Calculated properties

Crystal	Symmetry	Theory	Shear modulus μ [GPa]	Young's modulus of elasticity [GPa]	Poisson ratio	Crystal density [g/cm³]	Bulk modulus (K) [GPa]	Universal anisotropy factor AU
orthorhombic ZnV2O9P2	No. 62	r2SCAN+U	45.6	116	0.27	3.89	58.1	2.9
orthorhombic PdBa2F6	No. 64	DFT (r2SCAN)	16.4	45.2	0.37	5.01	60.0	0.37